cubic TaFeIrAl (space group F-43m, no. 216); DFT-PBEsol; E_form: -0.57 eV atom⁻¹